DFT results

## Na3Li(SO4)2·6H2O (R3c)
SCAN results
cell length a: 8.323 angstrom
c-axis lattice parameter: 29.843 angstrom
lab value: a = 8.44, c = 30.19 Å

## AuLaSrO3 (Cmcm)
r2SCAN results
remark: has imaginary modes
lowest phonon frequency ω_min (imaginary shown as negative): -27 cm⁻¹
largest phonon frequency in the Brillouin zone: 665 cm⁻¹
highest Γ-point LO phonon wavenumber: 665 cm⁻¹

## Cd3MgS4 (P-43m)
HSE06 results
computed band gap Eg: 2.70 eV

## KGaCr2O8 (C2/m)
r2SCAN results
high-frequency relative permittivity: 3.30
ionic permittivity: 4.39
n: 1.82
birefringence Δn: 0.154
normal-incidence reflectance below the band gap: 0.084
electronic polarizability volume: 18.4 Å³ per formula unit

## NiSeO4 (Cmcm)
r2SCAN+U and HSE06 results
high-frequency relative permittivity: 3.37
ionic permittivity: 3.32
n: 1.84
birefringence Δn: 0.044
normal-incidence reflectance below the band gap: 0.087
electronic polarizability volume: 7.40 Å³ per formula unit

## Sn4Ga2Co2SrBa (Amm2)
r2SCAN results
frequency of the lowest Γ-point optical mode (negative values denote imaginary frequencies): 47.53 cm⁻¹

## ScAg3GeO5 (P2/c)
r2SCAN results
ρ_calc: 6.60 g/cc
energy above the lowest-energy combination of other phases: 44 meV atom⁻¹
atomisation energy per atom: 4.62 eV/atom

## HfLi2Rb2O4 (C2/m)
r2SCAN shifted to the HSE06 gap results
refractive index nc at 589 nm: 1.79
b-axis refractive index at 589 nm: 1.84
refractive index at 589 nm normal to the bc plane: 1.84